First-principles data

compound & symmetry & case & theory & remark & result \\
\hline
C49-structured TiSi$_2$ (010)/Rh (111) interface & - & - & r2SCAN+rVV10 & - & spacing 1.75 Å \\
Ba$_3$In$_2$O$_6$ & No. 139 & - & Boltzmann equation in r2SCAN & - & share of the lattice thermal conductivity that is tunnelling between modes at 300 K by the Boltzmann equation in r2SCAN 15.36 %; ratio of the best direction's lattice thermal conductivity to the worst's at 300 K by the Boltzmann equation in r2SCAN 1.38; lattice thermal conductivity in its worst direction at 300 K by the Boltzmann equation in r2SCAN 1.89 W/(m K); mean width of the phonons, as a share of their frequency, at 300 K by the Boltzmann equation in r2SCAN 5.38 %; mean lattice thermal conductivity in r2SCAN at 300 K 2.38 W/(m K) \\
Ba$_4$Mg$_4$Ag$_4$AlGa$_3$ & No. 160 & - & PBEsol & - & volume 27.6 Å³ per atom \\
NiPt & No. 51 & under 3 GPa pressure & r2SCAN & - & lattice constant a 4.293 Å; lattice constant b 2.726 Å; lattice constant c 4.445 Å; density 16.20 g/cm³; mean distance to the nearest neighbour 2.582 Å; shortest distance from Pt to its first shell of neighbours 2.582 Å \\
BaPd$_2$Si$_2$ & No. 63 & - & r2SCAN & metallic, and in good metals electrons carry most of the heat & electronic thermal conductivity by Wiedemann Franz at 300 K 24 W/(m K); bulk over shear modulus 2.12; longitudinal sound speed 4.15 km/s; transverse sound speed 2.23 km/s; mean sound speed 2.49 km/s; Debye temperature 263 K; minimum lattice thermal conductivity 0.60 W/(m K) \\
Ge5F12 & P21/c & - & r2SCAN+rVV10 & - & electron density of states mass 4.5 m_e; effective density of conduction states at 300 K 2.4e+20 per cm³; distance to the next conduction band 0.00 eV; hole mass 4.2 m_e; hole density of states mass 7.6 m_e; effective density of valence states at 300 K 5.3e+20 per cm³ \\
Ca2Pt2In3Ge & Cm & - & r2SCAN & - & elastic constant (C46) 1.4 GPa \\
brownmillerite barium indate & - & - & r2SCAN & - & elastic constant (C11) 156 GPa; elastic constant (C12) 91.4 GPa; elastic constant (C13) 77.7 GPa; elastic constant (C22) 154 GPa; elastic constant (C23) 59.7 GPa; elastic constant (C33) 164 GPa \\